At the r2SCAN+rVV10 level, CsAlTe<sub>3</sub> (P2<sub>1</sub>/c, no. 14) shows an occupied Te 5p band center relative to the valence band maximum of -2.12 eV.
At the r2SCAN meta-GGA level, TlCu<sub>7</sub>S<sub>4</sub> (P4/n, no. 85) shows an occupied S 3p band center relative to the valence band maximum of -4.48 eV.